Formula & Symmetry & Method & Unit cell volume [Å³] & Number of formula units Z & Volume per atom [Å³] \\
\hline
Y$_{2}$CdZrO$_{6}$ & P2$_{1}$/c, monoclinic & MACE-MPA-0+D3(BJ) (machine-learned potential) & 274.7 & 2 & 13.74 \\